Simulation summary

Bi2IrO5 (C2/c) was studied in r2SCAN+rVV10, where its unit cell volume equals 431.7 Å³, its number of atoms in the cell equals 32 and its volume per atom equals 13.49 Å³.
Within LDA, zinc blende CdTe (F-43m, cubic) is found to have a volume of the unit cell (8 atoms) of 260.9 Å³.
Y6SnTe5 (C2/m, monoclinic) was studied in r2SCAN+rVV10, where its unit-cell volume (Z = 2) equals 701.3 Å³ and its volume per atom equals 29.22 Å³.
Nb2SbO7F (Cmmm, orthorhombic) was studied in LDA, where its conventional cell volume equals 262.9 Å³, its number of formula units Z equals 2 and its volume per atom equals 11.95 Å³.
Within PET-OMAD-S (machine-learned potential), InSc2Al2N5 (C2/m) is found to have a unit cell volume of 206.1 Å³, a number of formula units Z of 2 and a volume per atom of 10.30 Å³.
Within LDA, BeHgZnSe3 (Imm2) is found to have a cell volume of 261.2 Å³, a number of formula units Z of 2 and a volume per atom of 21.77 Å³.
MoReS4 (Pmmn, orthorhombic) was studied in rev-vdW-DF2, where its cell volume (12 atoms) equals 211.6 Å³.
Within LDA, Ba2GaNbO6 (Fm-3m, cubic) is found to have a cell volume V (40 atoms) of 507.3 Å³.
Within r2SCAN, Mg4SnTe5 (Immm, orthorhombic) is found to have a cell volume of 553.5 Å³ and a number of atoms in the cell of 20.
Within PBEsol, Ni2CuSn (Ama2, orthorhombic) is found to have a cell volume V (Z = 4) of 205.2 Å³.
BaZrP2O8 (P-3m1) was studied in LDA, where its volume of the conventional unit cell (12 atoms) equals 173.1 Å³ and its volume per atom equals 14.42 Å³.
Within r2SCAN, NiCu2Al (P4/mmm, tetragonal) is found to have a unit-cell volume (Z = 1) of 46.49 Å³ and a volume per atom of 11.62 Å³.
Within PBEsol+D3(BJ), Ag2GeS2Te (Cmc21, orthorhombic) is found to have a volume of the conventional unit cell (Z = 4) of 564.2 Å³.
Within r2SCAN, BaFeRhO6 (P312, trigonal) (remark: doubtful) is found to have a volume of the conventional unit cell (Z = 1) of 127.8 Å³.
Within OFR2, YRh2Ga2C (Fmmm, orthorhombic) is found to have a conventional cell volume (24 atoms) of 395.9 Å³.
Within PET-OMat-S (machine-learned potential), GeWO5 (Amm2) is found to have a volume of the unit cell of 182.2 Å³, a number of atoms in the cell of 14 and a volume per atom of 13.01 Å³.
GeSe2 (P42/mnm, tetragonal) was studied in MACE-MPA-0 (machine-learned potential) (remark: doubtful: it relaxed to a cell whose proportions differ from the given one's by over 8%), where its unit cell volume equals 146.3 Å³ and its number of formula units Z equals 2.
MnFeCo3Pt3 (Pmmm) was studied in PET-OMat-S (machine-learned potential), where its volume of the unit cell equals 101.7 Å³ and its number of formula units Z equals 1.
Na2BrI (Imma, orthorhombic) was studied in LDA, where its conventional cell volume equals 883.3 Å³ and its number of atoms in the cell equals 32.
Within LDA, TaNi (P4/nmm, tetragonal) is found to have a unit cell volume (4 atoms) of 55.08 Å³.
Within PBEsol, Mn3As (Cmcm, orthorhombic) (remark: not the ground state) is found to have a unit cell volume (Z = 4) of 195.2 Å³.
Yb6TaO12 (R-3, rhombohedral) was studied in PBEsol, where its unit cell volume (hexagonal axes) equals 715.8 Å³, its number of formula units Z equals 3 and its volume per atom equals 12.56 Å³.
ZrGaSi2 (I4/mmm, tetragonal) was studied in TM, where its unit cell volume (Z = 2) equals 126.1 Å³.
monoclinic LaTaO4 was studied in HSE06, where its unit cell volume (Z = 4) equals 327.1 Å³ and its volume per atom equals 13.63 Å³.